Calculated properties

- HgZnSe2 in P-4m2, at 1.5 GPa: r2SCAN κl,avg (300 K) 1.692 W/(m K), lattice thermal conductivity perpendicular to the c axis at room temperature 1.939 W/(m K), lattice thermal conductivity κL along c at room temperature 1.198 W/(m K), average lattice thermal conductivity of the isotopically pure crystal at room temperature 1.706 W/(m K)